First-principles data

[r2SCAN+rVV10] Sn2VF8 in C2/m, 119Sn Mössbauer spectrum: isomer shift (IS) at the Sn site relative to CaSnO3 or SnO2 = 4.03 mm/s, Sn quadrupole splitting = 1.26 mm/s, main component V_zz of the EFG tensor at Sn = -14.8 ×10²¹ V/m², asymmetry parameter of the electric field gradient at Sn = 0.39